Simulation summary

Ti$_{13}$Sn$_{3}$ (Pm, #6)
functional: DFT (r2SCAN)
mean atomic volume: 18 Å³ per atom

Ag$_{2}$Au$_{4}$In (I4/mmm, #139)
functional: DFT (r2SCAN)
unscreened Drude plasma energy: 7.55 eV
lowest of the three principal unscreened plasma energies: 7.34 eV
−ε$_{1}$/ε$_{2}$ at 633 nm: 2.4
solar absorptance α$_{s}$ (opaque): 18 %
visible light transmittance of a 10 nm film: 41 %
hyperbolic bandwidth: 0.00 eV